DFT results

Calculations on PbGa2Br2Cl2 [C2/m, No. 12] with r2SCAN+rVV10 yield a nearest neighbours (Pb–Cl) of 2.88 Å and a nearest neighbours (Ga–Br) of 2.91 Å. With r2SCAN+rVV10, we obtain for the thallium strontium scandium bromide TlSr2ScBr8 [P2/m, No. 10] a nearest neighbours (Sc–Br) of 2.63 Å, a nearest neighbours (Sr–Br) of 2.97 Å and a nearest neighbours (Tl–Br) of 3.12 Å. With DFT (r2SCAN), we obtain for the barium iridium phosphide BaIr2P2 [C2/c, No. 15] a nearest neighbours (Ir–P) of 2.29 Å and a nearest neighbours (Ba–P) of 3.17 Å. With DFT (r2SCAN), we obtain for CsNa3U4Mo2O20 [P-1] a nearest neighbours (Mo–O) of 1.71 Å, a nearest neighbours (U–O) of 1.81 Å, a nearest neighbours (Na–O) of 2.32 Å and a nearest neighbours (Cs–O) of 2.95 Å.